{"compound": "hexagonal BaCaOSe", "space_group": "#186", "method": "LC-ωPBE", "unit cell volume [Å³]": 219.7, "number of formula units Z": 2, "volume per atom [Å³]": 27.46}
{"compound": "cubic Cs2Ge2O3", "space_group": "#199", "method": "r2SCAN", "unit cell volume (28 atoms) [Å³]": 638.4, "volume per atom [Å³]": 22.80}
{"compound": "monoclinic RbBS3", "space_group": "#14", "method": "PET-MAD-S 1.6+D3(BJ) (machine-learned potential)", "unit cell volume (Z = 4) [Å³]": 453.4, "volume per atom [Å³]": 22.67}
{"compound": "tetragonal La2Ni2Pd5In intermetallic", "space_group": "#127", "method": "r2SCAN", "unit cell volume [Å³]": 355.8, "number of atoms in the cell": 20}